[r²SCAN+U] monoclinic Li2NiMn2TiO8 in C2/m, monoclinic: computed min. direct gap = 1.53 eV
[r²SCAN] W3P2S2 in R3m: average volume per atom = 16.6 Å³/atom
[GGA-PBE] orthorhombic NbTi3N4 in Cmmm, orthorhombic, at the lattice parameters of HfTi3N4: computed bandgap = 0.00 eV
[r²SCAN] B2AsSb in R3m, +1.5% uniaxial strain along [0001]: hole effective mass (harmonic mean over directions) = 0.213 m₀, strain energy = 3.086 meV per atom, applied uniaxial stress (σ > 0 for tension) = 4.152 GPa